Hg3MgS2Te2 in #160 by r²SCAN → lattice constant a 4.401 Å, lattice constant c 43.14 Å, density 6.508 g/cm³, mean distance to the nearest neighbour 2.644 Å, shortest distance from S to its first shell of neighbours 2.541 Å, longest distance from S to its first shell of neighbours 2.644 Å
ZnAuSrBa in #216 by r²SCAN → electrons per atom (filled shells, Ba 5p) 6.0, band centre from the Fermi level (filled shells, Ba 5p) -13.91 eV, electrons per atom (filled shells, Au 5d) 9.9, band centre from the Fermi level (filled shells, Au 5d) -4.33 eV, electrons per atom (filled shells, Zn 3d) 10, band centre from the Fermi level (filled shells, Zn 3d) -7.42 eV
AlMgCsS3 in #20, treated as non-magnetic by r2SCAN+rVV10 → density 2.79 g/cm³, cohesive energy 4.05 eV/atom
Tl3InS2 in P31m by r2SCAN+rVV10 → calculated band gap 0.62 eV
ZrScMn2S6 in #146 by r²SCAN → elastic constant (C11) 120 GPa, elastic constant (C12) 66.3 GPa, elastic constant (C13) 60.8 GPa, elastic constant (C33) 129 GPa, elastic constant (C44) 29.4 GPa, elastic constant (C14) -6.3 GPa
MgBaO2 in #63, F at the O position (F_O), 4c site at fractional coordinates (0, 0.69, 0.25), growth optimized for forming this defect by r2SCAN with HSE06 band edges → formation energy with Fermi level in mid gap -0.59 eV
BeGeAs2 in I-42d, Li on Be's site, in the growth that favours it most by r2SCAN with HSE06 band edges → formation energy with Fermi level in mid gap 0.61 eV
PtIrWNb in #47 by r²SCAN → bulk modulus 302 GPa
CuAlSeS in Cc, (110) surface, ending in Cu over Se and Cu, from the bulk band edges by HSE06 → surface ionization energy 5.90 eV
Dy4Si3S12 in #14 by r²SCAN → nearest neighbours (Si–S) 2.07 Å, nearest neighbours (Dy–S) 2.69 Å
Sn7Ru2Ba3 in #65 by r²SCAN → width of hyperbolic range 0.00 eV, mean interband ε2 from 800 to 2500 nm 40
InAuHf4C2 in #187 by r²SCAN → electrons per atom (filled shells, In 5p) 2.3, band centre from the Fermi level (filled shells, In 5p) -2.64 eV, electrons per atom (filled shells, C 2p) 3.3, band centre from the Fermi level (filled shells, C 2p) -3.59 eV
Zn2Ho in #74 by r²SCAN → interband ε2 (0.5 eV) 59, interband ε2 (0.75 eV) 57, interband ε2 (1 eV) 41, interband ε2 (1.25 eV) 24, interband ε2 (1.5 eV) 20, interband ε2 (2 eV) 12
Fm-3m Al(100) on Pm-3m ScF3(100) by r2SCAN+rVV10 (remark: this method failed a lab check: work of separation) → work of separation 0.616 J/m²
ZnTiHf2N in #123 by r²SCAN → mean Bader basin volume (Hf) 16.1 Å³, mean Bader basin volume (Ti) 12.4 Å³, mean Bader basin volume (Zn) 22.2 Å³, mean Bader basin volume (N) 11.7 Å³
η2-CuAl in C2/m, dilute Sn solute by r²SCAN (remark: it replaces Al; with a chemical potential of -0.26 eV for the replaced atom) → heat of solution from its element 0.72 eV
Na3CuCO7P in #11 by r²SCAN → hole mass (along a) 2.6 m_e, hole mass (along b) 9.6 m_e
CsSmCdSe3 in Cmcm by r2SCAN+rVV10 → mean phonon frequency (Cs) 54 cm-1, mean phonon frequency (Sm) 99 cm-1, mean phonon frequency (Cd) 108 cm-1, mean phonon frequency (Se) 133 cm-1
GaLaOS2 in #57, O vacancy defect (Vac_O) by r2SCAN with HSE06 band edges (remark: further charges may be stable) → zero phonon line (hole capture at charge -2) 2.67 eV, relaxation energy (hole capture at charge -2) 0.52 eV, mean phonon energy (hole capture at charge -2) 32 meV, lower bound on the Huang Rhys factor (hole capture at charge -2) 16.4, classical barrier to nonradiative capture (hole capture at charge -2) 2.22 eV, emission peak if radiative (hole capture at charge -2) 2.15 eV
diarsenic pentaselenide in #14 by r²SCAN → shear modulus 4 GPa, Young's modulus 10 GPa
AgZn3Cd6Sr in #187 by PET-OMat-S (machine-learned potential) → elastic Debye temperature 162.5 K
Au11Sr3 in #71 by r²SCAN → elastic constant (C44) 22.2 GPa, elastic constant (C55) 25.9 GPa, elastic constant (C66) 21.4 GPa
CrTaSi in #189, (11-20) surface, outermost layer Cr, subsurface 2 Ta by r²SCAN → work function 4.26 eV
Zn3MgLa4 in #47 by r²SCAN → elastic constant (C44) 12.7 GPa, elastic constant (C55) 36.0 GPa, elastic constant (C66) 35.9 GPa